{"compound": "Sb₂Se", "space_group": "C2/m, No. 12", "method": "r²SCAN+rVV10", "absorption cross section per unit volume of a small sphere in water from 400 to 700 nm [μm²/μm³]": 14, "absorption cross section per unit volume of a small sphere in water from 700 to 1350 nm [μm²/μm³]": 5.3}
{"compound": "Sc₂IrPdAl₄", "space_group": "Amm2, No. 38", "method": "r²SCAN", "absorption cross section per unit volume of a small sphere in water from 400 to 700 nm [μm²/μm³]": 19, "absorption cross section per unit volume of a small sphere in water from 700 to 1350 nm [μm²/μm³]": 5.5}
{"compound": "D024 ZrPd₃", "method": "r²SCAN", "absorption cross section per unit volume of a small sphere in water from 400 to 700 nm [μm²/μm³]": 7.0, "absorption cross section per unit volume of a small sphere in water from 700 to 1350 nm [μm²/μm³]": 1.9}
{"compound": "MgRh₂IrB", "space_group": "P4/mmm, No. 123", "method": "r²SCAN", "absorption cross section per unit volume of a small sphere in water from 400 to 700 nm [μm²/μm³]": 13, "absorption cross section per unit volume of a small sphere in water from 700 to 1350 nm [μm²/μm³]": 5.6}
{"compound": "TaNb₂Pt₃", "space_group": "Pmma, No. 51", "method": "r²SCAN", "absorption cross section per unit volume of a small sphere in water from 400 to 700 nm [μm²/μm³]": 13, "absorption cross section per unit volume of a small sphere in water from 700 to 1350 nm [μm²/μm³]": 3.4}
{"compound": "Ca3Ni2Ge3", "space_group": "Cmcm", "method": "r²SCAN", "absorption cross section per unit volume of a small sphere in water from 400 to 700 nm [μm²/μm³]": 22, "absorption cross section per unit volume of a small sphere in water from 700 to 1350 nm [μm²/μm³]": 7.3}
{"compound": "Ti₂PdSi₂", "space_group": "C2/m, No. 12", "method": "r²SCAN", "absorption cross section per unit volume of a small sphere in water from 400 to 700 nm [μm²/μm³]": 15, "absorption cross section per unit volume of a small sphere in water from 700 to 1350 nm [μm²/μm³]": 5.2}
{"compound": "Sr₃In₄Bi₄", "space_group": "Immm, No. 71", "method": "r²SCAN+rVV10", "absorption cross section per unit volume of a small sphere in water from 400 to 700 nm [μm²/μm³]": 13, "absorption cross section per unit volume of a small sphere in water from 700 to 1350 nm [μm²/μm³]": 5.5}